DFT results

Task: estimate the GW (G0W0@r2SCAN) result for NaTi$_2$Ge$_2$NOF$_{18}$ (space group P2$_1$) (start: r²SCAN).
Answer: calculated E$_{gap}$ 8.10 eV

Q: What does r2SCAN give for Fe$_2$PdAl$_3$ (space group C2/m)?
A: The total magnetic moment per atom is 0.00 μB per atom.

Task: estimate the r2SCAN result for cobalt distannide (space group C2/m).
Answer: Co 3d electron count per atom (filled states) 8.1, occupied Co 3d band center relative to the Fermi level -1.49 eV, Sn 5s electron count per atom (filled states) 1.5, occupied Sn 5s band center relative to the Fermi level -7.18 eV, Sn 5p electron count per atom (filled states) 2.5 and occupied Sn 5p band center relative to the Fermi level -3.37 eV

Q: What does r2SCAN+rVV10 give for triclinic MnC₁₂N₄H₈Se₂Cl₂ (space group P1̄)?
A: The bulk elastic modulus is 17 GPa.

Task: estimate the r2SCAN result for CaIr$_2$O$_6$ (space group Pnma).
Answer: density of states at the Fermi energy including spin-orbit interaction 0.50 per eV per atom and E$_{coh}$ (SOC) 4.99 eV atom⁻¹

Task: estimate the r2SCAN result for NaInSi$_2$O$_6$ pyroxene.
Answer: average vibrational frequency of the sodium atoms 180 1/cm, average vibrational frequency of the indium atoms 182 1/cm, average vibrational frequency of the silicon atoms 588 1/cm and average vibrational frequency of the oxygen atoms 506 1/cm

Q: What does r2SCAN+rVV10 give for Rb$_3$TaPo$_2$S$_2$ (space group Fmm2)?
A: The shortest Ta–S bond length is 2.24 angstrom, the shortest Ta–Po bond length is 2.74 angstrom and the shortest Rb–S bond length is 3.31 angstrom.

Task: estimate the r2SCAN result for La$_3$Pd$_8$Bi$_4$ (space group Fm$\bar{3}$m).
Answer: total magnetic moment per atom 0.00 μB per atom

Task: estimate the r2SCAN+rVV10 shifted to the HSE06 gap result for monoclinic YCsP₂Se₇ (space group #5).
Answer: calculated excess of the optical onset over the energy gap 0.36 eV, direct absorption edge (α = 10 μm⁻¹) 2.88 eV, α$_{dir}$(589 nm) 0.00 per μm and limiting efficiency of a 0.5-micrometre-thick solar cell based on the direct absorption spectrum 12.1 %

Q: What does r2SCAN+U+rVV10 give for CoRe$_2$O$_8$·4H$_2$O (space group P$\bar{1}$)?
A: The electron effective mass along a direction 10° from [1$\bar{1}$$\bar{1}$] is 2.7 mₑ, the electron effective mass along a direction 7° from [11$\bar{1}$] is 9.3 mₑ and the electron effective mass along a direction 11° from [1$\bar{1}$1] is 30 mₑ.

Q: What does r2SCAN with HSE06 band edges give for amorphous ZrO$_2$ covered by CoSi$_3$ (remark: a learned potential made the glass; doubtful)?
A: The Schottky barrier height for holes is 3.978 eV.

Q: What does HSE06 give for KBaCrCl6 (space group P-31c)?
A: The calculated direct gap E$_g$^dir is 4.17 eV.

Q: What does r2SCAN give for the 193Ir Mössbauer resonance in Nb$_2$RhIr (space group P4/mmm)?
A: The iridium isomer shift referenced to metallic iridium is 1.39 mm/s.

Q: What does r2SCAN+rVV10 give for Na3InCl6 (space group P-31c) (at 300 K)?
A: The phonon frequency below which 50% of the heat is carried for a grain size of 100 nm is 32 1/cm and the phonon frequency below which 90% of the heat is carried for a grain size of 100 nm is 123 1/cm.

Q: What does r2SCAN with HSE06 band edges give for Si on As's site in SrGa2As2 (space group P2/m) (site 2m at 0.45 0 0.25, in the growth that favours it most)?
A: The formation energy with the Fermi level at midgap is 0.34 eV.

Q: What does r2SCAN+rVV10 give for BaIn2Sb (space group P4mm)?
A: The bare Drude plasma energy is 2.96 eV, the unscreened plasma energy (minimum over polarisation directions) is 0.89 eV, the lowest plasmon energy is 0.68 eV, the interband transition threshold is 0.77 eV, the photon-energy span of the clear window above the plasmon is 0.09 eV and the percentage of solar radiation absorbed by an opaque slab is 51 %.

Task: estimate the r2SCAN result for Li on BP(001).
Answer: interface energy E$_{int}$ -0.59 J/m^2

Task: estimate the r2SCAN result for MnPt15Zn4 (space group P4/mmm).
Answer: mean net atomic charge of Mn from Bader analysis 1.13 e, mean net atomic charge of Pt from Bader analysis -0.29 e and mean net atomic charge of Zn from Bader analysis 0.81 e

Task: estimate the r2SCAN result for Nb$_2$VW (space group P4/mmm).
Answer: V quadrupolar coupling constant C$_Q$ (absolute value) 0.791 MHz, highest V NQR frequency 0.169 MHz, electric field gradient (EFG) V$_{zz}$ at tungsten nuclei -3.83 ×10²¹ V/m² and EFG asymmetry parameter η at the W site 0.65

Task: estimate the r2SCAN+rVV10 result for Nd$_4$S$_3$Br$_6$ (space group C2/c) (remark: 4f levels left out).
Answer: energy above the convex hull 1 meV per atom and ρ 5.32 g/cm^3
Measurements on Nd4S3Br6 (C2/c) find a density of 5.35 g/cm³ (single crystal, measured density).

Task: estimate the r2SCAN result for the (010) surface of Fe5Zn (space group Cmmm) (5.9 Å film).
Answer: density of states N(E) averaged over approximately E$_F$ ± 0.2 eV 0.745 states/eV per atom, spin polarisation near the Fermi level -64.93 % and maximum atom-resolved spin moment 2.912 μ_B

Q: What does r2SCAN give for Cu substituting for Pd (site 1 of 5) in MgVPd14 (space group P4/mmm) (1 in 28)?
A: The cell length a is 5.492 angstrom, the lattice parameter c is 7.837 angstrom, the ⟨d⟩ from the doped site to its 12 NNs is 2.754 angstrom and the change in average atomic volume is -0.548 %.

Q: What does r2SCAN with HSE06 band edges give for $\mathrm{P_{Si}}$ in Fe$_3$Al$_2$Si$_3$ (space group P$\bar{1}$) (site 2i at 0.18 0.98 0.89)?
A: The donor level (+/0) above E$_v$ is 0.48 eV and the donor level (+/0) below E$_c$ is 0.52 eV.

Task: estimate the r2SCAN result for CrRuAs (space group Pnma).
Answer: total magnetic moment per atom 0.00 μB per atom